Calculated properties

Ta2W5 in R-3m / DFT-PBEsol / softest optical mode frequency at q = 0 (negative if unstable): 135.7 cm^-1
NaPdH3 in Pm-3m / DFT-r2SCAN / Drude plasma frequency: 6.88 eV / Fermi velocity v$_{F}$ (rms): 12.0 ×10⁵ m/s / product of resistivity and mean free path: 12.6 ×10⁻¹⁶ Ω m²
CsLiTiBr$_{6}$ in P312 / r²SCAN+rVV10 / valence-band separation E$_{v1}$ − E$_{v2}$: 0.00 eV
NbV$_{3}$Mo$_{6}$ in P$\bar{1}$ / DFT-r2SCAN / formation energy: -0.09 eV per atom
Ba$_{2}$MnNbO$_{6}$ in I4/mmm, absolute temperature 600 K / r²SCAN+U / frequency below which phonons contribute 50% of κ$_{L}$: 83 cm^-1 / frequency below which phonons contribute 90% of κ$_{L}$: 310 cm^-1
NbMnSi in P$\bar{6}$2m / DFT-r2SCAN / volume-normalized absorption cross section of a small nanosphere in water (400–700 nm): 13 μm²/μm³ / volume-normalized absorption cross section of a small nanosphere in water (700–1350 nm): 4.8 μm²/μm³
PdGeSbO$_{6}$ in C2/c / DFT-r2SCAN / per-atom electron population of the occupied Sb(5s) states: 0.7 / barycentre of the filled part of the Sb 5s band referenced to the valence band edge E$_{v}$: -9.01 eV / per-atom electron population of the occupied Sb(5p) states: 1.0 / barycentre of the filled part of the Sb 5p band referenced to the valence band edge E$_{v}$: -5.57 eV / per-atom electron population of the occupied O(2p) states: 5.0 / barycentre of the filled part of the O 2p band referenced to the valence band edge E$_{v}$: -3.70 eV
Sr$_{2}$PdAlO$_{6}$ in R$\bar{3}$m / DFT-r2SCAN / magnetic moment: 0.10 μB per atom
SrRhGeN in P4/nmm / DFT-r2SCAN / avg. Bader charge (Sr): 1.51 e / avg. Bader charge (Rh): -0.56 e / avg. Bader charge (Ge): 0.76 e / avg. Bader charge (N): -1.71 e
InP$_{4}$N$_{7}$ in Pmn2$_{1}$, absolute temperature 600 K / DFT-r2SCAN / phonon frequency below which 50% of the heat is carried for a grain size of 100 nm: 254 cm^-1 / phonon frequency below which 90% of the heat is carried for a grain size of 100 nm: 532 cm^-1
RbRhIO$_{6}$ in P312 / DFT-r2SCAN / avg. Bader charge (Rb): 0.92 e / avg. Bader charge (Rh): 1.67 e / avg. Bader charge (I): 3.46 e / avg. Bader charge (O): -1.01 e
YAg2In in Fm-3m / DFT-r2SCAN / TCR at room temperature: 0.34 % per K / electrical resistivity at 77 K: 4.6 μΩ-cm / electrical resistivity ρ at room temperature of a 8 nm wire oriented along the most favourable of the three axes: 37 μΩ-cm / current-weighted electron mean free path at room temperature: 8.2 nm / Drude lifetime τ$_{D}$ at room temperature: 9.8 fs / electronic part of the thermal conductivity at room temperature derived from the electrical resistivity via the W–F law: 35 W m-1 K-1
MgZnSe2 in P-4m2, electrons / HSE06 + SOC / maximum S²σ/τ at room temperature: 1.7 ×10¹⁰ W/(m K² s) / maximum S²σ/τ at 600 K: 4.6 ×10¹⁰ W/(m K² s) / maximum S²σ/τ at 900 K: 8.2 ×10¹⁰ W/(m K² s)
Y$_{3}$SnS$_{2}$ in Immm / DFT-r2SCAN / colour parameter L*: 65 / a* value: 1 / b* value: -2 / C* (CIELAB color): 2
SrCa$_{2}$Pd$_{2}$ in P4/mbm / DFT-r2SCAN / shear modulus: 19.4 GPa / Young's modulus of elasticity: 50.1 GPa / Poisson's ratio σ: 0.30 / density: 4.73 g cm⁻³ / bulk modulus under hydrostatic loading: 40.6 GPa / universal anisotropic index: 0.23
BaCu$_{2}$RhF$_{8}$ in C2/m / DFT-r2SCAN (remark: has imaginary modes; without LO-TO splitting) / highest phonon wavenumber at q = 0 (without LO–TO splitting): 516 cm^-1
CaTi6O12 in C2/m / DFT-r2SCAN / formation energy: -3.29 eV per atom
CuZnSn$_{2}$As$_{4}$ in I$\bar{4}$ / r²SCAN+rVV10 / volume-normalized absorption cross section of a small nanosphere in water (400–700 nm): 11 μm²/μm³ / volume-normalized absorption cross section of a small nanosphere in water (700–1350 nm): 8.6 μm²/μm³
Pb$_{2}$TiO$_{4}$ in Pnma, conduction electrons / HSE06 + SOC / Seebeck coefficient S at room temperature and doping concentration 1e+18 cm⁻³: -558 uV/K / Seebeck coefficient S at room temperature and doping concentration 1e+19 cm⁻³: -361 uV/K / Seebeck coefficient S at room temperature and doping concentration 1e+20 cm⁻³: -177 uV/K / Seebeck coefficient S at room temperature and doping concentration 1e+21 cm⁻³: -51 uV/K
La$_{3}$NiGeS$_{7}$ in P1 / DFT-HSE06 / calculated energy gap: 2.24 eV
BaSm2PtO5 in P4/mbm, Pt vacancy / DFT-HSE06 (remark: 4f levels left out) / trap level E$_{t}$ − E$_{v}$ (0/2-): 0.56 eV / trap depth E$_{c}$ − E$_{t}$ (0/2-): 3.33 eV
PdNi3B2 in Fmm2, +1% uniaxial strain along [100] / DFT-PBEsol / average volume per atom: 9.3 A^3/atom
Tl$_{2}$NpCl$_{4}$F$_{2}$ in C2/m, 237Np Mössbauer spectrum / r²SCAN+rVV10 / Np IS vs. NpAl$_{2}$: -7 mm/s
SrMgPd, (100) film, about 8 Å thick, with Au for the outermost Pd / SCAN+rVV10 / vacuum work function: 3.75 eV
CsPmIn$_{2}$Br$_{6}$ in R3 / r²SCAN+rVV10 / m$_{e}$* (∥ ab): 1.9 m_0 / electron effective mass along the c axis: 1.7 m_0
Ba$_{2}$MgIn$_{2}$P$_{4}$ in C2/m / r²SCAN+rVV10 / avg. Bader charge (Ba): 1.36 e / avg. Bader charge (Mg): 1.63 e / avg. Bader charge (In): 0.82 e / avg. Bader charge (P): -1.50 e
Rh2NiSn in Fm-3m, (110) surface, 8.6 Å film / DFT-PBEsol / surface energy σ: 1.74 J/m^2
C9H10N6O9Zn in P-1 / r²SCAN+rVV10 / per-atom electron population of the occupied N(2p) states: 2.8 / barycentre of the filled part of the N 2p band referenced to the valence band edge E$_{v}$: -5.48 eV / per-atom electron population of the occupied H(1s) states: 0.6 / barycentre of the filled part of the H 1s band referenced to the valence band edge E$_{v}$: -6.25 eV
Rh$_{3}$Sn in I4/mmm, -3% (100) biaxial strain / DFT-HSE06 / average volume per atom: 14.5 A^3/atom
Li$_{2}$Sr$_{8}$B$_{20}$O$_{36}$(B$_{2}$O$_{5}$)(OH)$_{2}$ in P$\bar{1}$ / r²SCAN shifted to the HSE06 gap / index of refraction at 3° to the b-axis for a wavelength of 589 nm: 1.61 / RI at 589 nm (almost normal to the bc plane): 1.65 / refractive index at 589 nm for light polarized nearly perpendicular to the ab plane: 1.66
Li$_{2}$Mg$_{3}$Be$_{12}$SiN$_{12}$ in P$\bar{3}$1m / DFT-HSE06 / magnetic moment: 0.00 μB per atom
G-phase Zr$_{6}$Ni$_{16}$Si$_{7}$ / DFT-r2SCAN / real part of the dielectric constant at a wavelength of 633 nm: 4.3 / dielectric loss factor ε″ at 633 nm wavelength: 25